Formula & Symmetry & System & Theory & Remark & Result \\
\hline
NiSeO4·H2O & C2/c & at 300 K & r2SCAN+U & - & frequency below which heat is carried (50%) 59 cm-1; frequency below which heat is carried (90%) 154 cm-1 \\
InSc₂Y & No. 119 & - & r2SCAN & - & colour CIELAB (L*) 78; colour CIELAB (a*) -1; colour CIELAB (b*) 6; colour CIELAB (C*) 6 \\
TiWNi6 & P-6m2 & - & r2SCAN & - & Fermi velocity 3.40 10⁵ m/s \\
AgGaGeS4 & I-4 & - & r2SCAN & - & electron density of states mass 0.32 m_e; effective density of conduction states at 300 K 4.5e+18 per cm³; distance to the next conduction band 1.09 eV; hole mass 2.0 m_e; hole density of states mass 5.5 m_e; effective density of valence states at 300 K 3.2e+20 per cm³ \\
RuTa3S6 & P6322 & - & r2SCAN & - & reflectance (450 nm) 34 %; reflectance (550 nm) 35 %; reflectance (633 nm) 35 %; reflectance (650 nm) 36 % \\
UCrBaO₆ & No. 5 & - & r2SCAN+U & - & net magnetic moment 0.22 μB/atom \\
NbO₅As & No. 85 & V_{O}, Wyckoff position 2c at (0.25, 0.25, 0.73) & r2SCAN with HSE06 band edges & further charges may be stable & unpaired electrons (charge +2) 0.00; unpaired electrons (charge +1) 1 \\
Sn₃Ba₂S₈ & No. 12 & - & r2SCAN & - & shear modulus 12 GPa; Young's modulus 34 GPa \\
TaAg₃Te₂Se₂ & No. 35 & - & r2SCAN+SOC & - & undoped carriers of each sign (900 K) 2.4e+16 per cm³ \\
PbHfGe2O7 & C2 & - & r2SCAN & - & volume 13.9 Å³/atom \\
Zn₂CdMgSe₂S₂ & No. 5 & - & CAM-B3LYP & - & shear modulus (Hill average) 26.97 GPa; Young's modulus (Hill average) 70.79 GPa; highest zone-centre vibration of the computed cell 349.8 cm⁻¹; energy of mixing from MgCdZn2Se4 and MgCdZn2S4 in the I-42m structure 5.141 meV/atom; Poisson's ratio (Hill average) 0.312; longitudinal speed of sound in a polycrystal 4.790 km/s \\
Ca₂Na₄SiP₄ & No. 9 & - & HSE06 & - & calculated least direct gap 1.70 eV; calculated band gap with spin-orbit coupling 1.70 eV \\
Ga₂ZnY₃ & No. 139 & +1.5% biaxial strain parallel to (001) & r2SCAN & - & strain normal to the (001) plane -1.544 % \\
PbGaBrCl2 & P21/m & - & r2SCAN+rVV10 & - & energy above hull 133 meV/atom; cohesive energy 3.06 eV/atom; density 4.38 g/cm³; formation energy with spin-orbit coupling -0.949 eV/atom \\
In₃Au₄Sb & No. 25 & Hg_{Au} (next to 2 Au, 3 In and 4 Sb), 25% Hg-doped & LDA & - & density of states within about 0.4 eV of the Fermi level 0.382 states/eV per atom \\
Sr2ZnSi2O7 & P-421m & at 300 K & r2SCAN & - & frequency below which heat is carried in 100 nm grains (50%) 60 cm-1; frequency below which heat is carried in 100 nm grains (90%) 197 cm-1 \\
Ga₆NP₃As₂ & No. 6 & V_{As} (q = 0) (site 1 of 2), supercell of 24 atoms & HSE06 & doubtful & net spin moment of the cell 0.000 μB; largest spin moment on one atom 0.000 μB \\
vacancy-ordered double perovskite MoRb₂Br₆ & - & - & r2SCAN+U+rVV10 & - & energy above hull 3 meV/atom; density 4.34 g/cm³ \\
Sn₆In₂Ba & No. 71 & - & r2SCAN & - & unscreened plasma energy of free electrons 4.33 eV; least unscreened plasma energy over polarisations 3.12 eV; lowest plasmon 11.23 eV; plasmonic quality −ε1/ε2 at 633 nm 0.22; sunlight absorbed by an opaque piece 34 %; daylight through a 10 nm film 16 % \\
BiCaO₂Cl & No. 11 & - & HSE06 & - & calculated band gap 4.64 eV \\
NiRh2Cu5 & Pmmm & - & PET-OMat-S (machine-learned potential) & - & shear modulus (Hill average) 57.91 GPa; Young's modulus (Hill average) 156.2 GPa; Poisson's ratio (Hill average) 0.349; longitudinal speed of sound in a polycrystal 5.060 km/s; transverse speed of sound in a polycrystal 2.437 km/s; elastic Debye temperature 352.5 K \\
P63/mmc Nb4AlC3(0001) on P-4m2 AlInAs2(112) [zincblende (110)] & - & - & r2SCAN+rVV10 with HSE06 band edges & this method failed a lab check: a barrier's change between two metals on one substrate & electron barrier 0.336 eV; hole barrier 1.06 eV \\
Y₄SiAs₂Se & No. 119 & - & r2SCAN & - & interband ε2 (0.5 eV) 23; interband ε2 (0.75 eV) 19; interband ε2 (1 eV) 12; interband ε2 (1.25 eV) 11; interband ε2 (1.5 eV) 10; interband ε2 (2 eV) 9.3 \\
Ga₄Mg₆Ba & No. 187 & - & r2SCAN & - & absorption of a small sphere in water (400 to 700 nm) 9.7 μm²/μm³; absorption of a small sphere in water (700 to 1350 nm) 4.0 μm²/μm³ \\